r2SCAN+rVV10 run on La6AgTe5 (C2/m) finished: field gradient Vzz (Ag) = -1.63 ×10²¹ V/m², field gradient's asymmetry (Ag) = 0.89
r²SCAN run on tetragonal Ge4 Ir1 Pt3 Y2 (P4̄m2) finished: field gradient Vzz (Y) = 3.45 ×10²¹ V/m², field gradient's asymmetry (Y) = 0.16
r²SCAN run on hexagonal Bi2 Sc6 V1 (P6̄2m) finished: field gradient Vzz (V) = 3.79 ×10²¹ V/m², field gradient's asymmetry (V) = 0.00, quadrupole coupling size (V) = 4.77 MHz, highest NQR line (V) = 1.02 MHz, field gradient Vzz (Bi) = 1.66 ×10²¹ V/m², field gradient's asymmetry (Bi) = 0.00
r²SCAN run on tetragonal Cr2 Pt1 Rh1 (I4̄m2) finished: field gradient Vzz (Rh) = -4.55 ×10²¹ V/m², field gradient's asymmetry (Rh) = 0.36